Simulation summary

TaTiCu in P4/nmm, No. 129 was studied in r2SCAN meta-GGA, where its density of states within about 0.2 eV of the Fermi energy equals 0.786 states/eV per atom.
CrMoAs₂ in Pmc2₁, No. 26 was studied in HSE12s, where its density of states within about 0.2 eV of the Fermi energy equals 0.394 states/eV per atom.
Co5AlCu in I4mm (on the lattice of Co5NiCu) was studied in r2SCAN meta-GGA, where its density of states within about 0.2 eV of the Fermi energy equals 0.691 states/eV per atom, its spin polarisation of the electronic states near the Fermi level equals -59.28 % and its maximum atom-resolved spin moment equals 1.850 μ_B.
Ca₂IrNi₃P₄ in P4̄m2, No. 115 (pressurized to 8 GPa) was studied in r2SCAN meta-GGA, where its density of states within about 0.2 eV of the Fermi energy equals 0.491 states/eV per atom.
TaRuCo in P6₃/mmc, No. 194 (uniaxial strain ε = +1.5% along [0001]) was studied in DFT-LDA, where its density of states within about 0.2 eV of the Fermi energy equals 0.668 states/eV per atom, its ΔE vs. the undeformed cell equals 3.611 meV/atom and its stress along the uniaxial loading direction (positive for tension) equals 5.837 GPa.
NiCo6Al in P4/mmm was studied in mBEEF, where its density of states within about 0.2 eV of the Fermi energy equals 0.593 states/eV per atom, its spin polarisation of the electronic states near the Fermi level equals -62.48 % and its maximum atom-resolved spin moment equals 1.908 μ_B.
Ni₂Sn₃ in R3̄c, No. 167 was studied in BLYP, where its density of states within about 0.2 eV of the Fermi energy equals 0.474 states/eV per atom.
Within HSE06 hybrid DFT, a (10-10) film of Ti6NiAs2 (about 12 Å thick (on the ordered crystal's own axes), with Nb for the outermost Ti) is found to have a density of states within about 0.2 eV of the Fermi energy of 0.693 states/eV per atom.
Within r2SCAN meta-GGA, ZrCuGe₂ in P4/nmm, No. 129 is found to have a density of states within about 0.2 eV of the Fermi energy of 0.393 states/eV per atom.
Within DFT (PBEsol), La₂PdZnP₂O₂ in P4̄m2, No. 115 is found to have a density of states within about 0.2 eV of the Fermi energy of 0.443 states/eV per atom.
Co₂AlSn₂ in P3̄m1, No. 164 ((101̄0)-plane biaxial strain: -1%) was studied in DFT (PBEsol), where its density of states within about 0.2 eV of the Fermi energy equals 0.345 states/eV per atom, its ΔE vs. the undeformed cell equals 2.551 meV/atom and its mean in-plane stress σ_∥ (positive = tensile) equals -2.599 GPa.
CuAg in Pmma, No. 51 (in the AgAu lattice) was studied in HISS, where its density of states within about 0.2 eV of the Fermi energy equals 0.262 states/eV per atom.
FeIr₂Co in Pmmn, No. 59 was studied in DFT (PBEsol), where its density of states within about 0.2 eV of the Fermi energy equals 1.259 states/eV per atom, its spin polarisation of the electronic states near the Fermi level equals 25.93 % and its maximum atom-resolved spin moment equals 1.898 μ_B.
In₂B₂NAs₃ in Amm2, No. 38 (pressurized to 3 GPa) was studied in HSEsol (remark: doubtful), where its density of states within about 0.2 eV of the Fermi energy equals 0.266 states/eV per atom.
Within HSEsol, VC in Cmcm, No. 63 is found to have a density of states within about 0.2 eV of the Fermi energy of 0.327 states/eV per atom and an average Fermi velocity of 6.603 10⁵ m/s.
HfTi₂Sn in Pmmm, No. 47 was studied in AM05, where its density of states within about 0.2 eV of the Fermi energy equals 1.101 states/eV per atom and its average Fermi velocity equals 2.652 10⁵ m/s.